Calculated properties

Co2 Mn1 Ti1 (Fm-3m), (1 1 0) slab, d_slab = 8.0 Å by revPBE (remark: doubtful: it includes the strain energy of another functional's geometry) → surface energy γ 2.2 J/m²
Ba2 In3 La7 N3 (Cmmm), (0 1 0) slab by DFT-PBE → surface energy γ 0.5 J/m²
marcasite-type ruthenium diarsenide (Pnnm), (0 1 0) slab, d_slab = 12.3 Å by PET-OMat-S (machine-learned potential) → surface energy γ 1.2 J/m²
BiNbTe4 (Pmn21), (100) surface, 7.6 Å film by DFT-PBEsol → surface energy γ 0.3 J/m²
Cu5Zn (P-3m1), (10-10) surface, 8.8 Å film by BLYP (remark: doubtful: it includes the strain energy of another functional's geometry) → surface energy γ 1.1 J/m²
Pd2GeSi (Pmc21), (010) surface, 6.3 Å film by PET-OMAD-S (machine-learned potential) → surface energy γ 1.7 J/m²
C2 Te2 Th2 Tl1 (C2/m), (0 0 1) slab, alt. termination by r2SCAN+rVV10 → surface energy γ 0.6 J/m²
Lu3InTe5 (P21/m), (001) surface by r2SCAN+rVV10 → surface energy γ 0.2 J/m²
YPd3B (Pm-3m), (111) surface by DFT-r2SCAN → surface energy γ 1.3 J/m²
sodium yttrium sulfide (R-3m), (11-20) slab, d_slab = 3.9 Å by DFT-PBEsol → surface energy γ 0.7 J/m²
Ba1 Ir1 Li1 (P4/nmm), (0 0 1) slab by r2SCAN+rVV10 → surface energy γ 0.5 J/m²
Ge1 N2 O1 Si1 (Cc), (0 1 0) slab, d_slab = 11.3 Å by DFT (LDA) (remark: doubtful: it includes the strain energy of another functional's geometry) → surface energy γ 2.1 J/m²